First-principles data

We ran DFT-HSE06 on orthorhombic Ba1 Cd1 La2 O5 (space group Immm, orthorhombic) and found that its calculated band-gap energy is 3.07 eV.
When rhombohedral N8 Na4 Pa3 Ta1 (space group R-3m, rhombohedral) is calculated with DFT-r2SCAN, the calculated band-gap energy is 1.81 eV.
We ran DFT-HSE06 on orthorhombic Al1 N1 Ti3 (space group Cmcm, orthorhombic) and found that its calculated band-gap energy is 0.00 eV.
We ran DFT-PBEsol on monoclinic ordered Ge3Sn0.5Si1.5C3 (space group Pm, monoclinic) and found that its calculated band-gap energy is 0.27 eV.
When PtSBr2 (space group P21/m) (+2% biaxial strain in the (100) plane) is calculated with DFT-HSE06, the calculated band-gap energy is 2.05 eV.
When rhombohedral Au4 Be3 (space group R-3m, rhombohedral) is calculated with DFT-r2SCAN, the calculated band-gap energy is 0.00 eV.
When MgAu2Bi (space group P4/mmm) is calculated with r2SCAN+D4, the calculated band-gap energy is 0.00 eV.
When monoclinic As1 Ba1 F1 (space group C2/m, monoclinic) is calculated with DFT-HSE06, the calculated band-gap energy is 0.00 eV.